Within r2SCAN, triclinic GaSiO₂ (space group P1) is found to have a unit-cell volume of 1310 Å³, a number of atoms in the cell of 80 and a volume per atom of 16.37 Å³. tetragonal Mg-Sr-Er compound Mg₄SrEr (space group I4̄m2) was studied in r2SCAN, where its conventional cell volume (Z = 2) equals 341.3 Å³.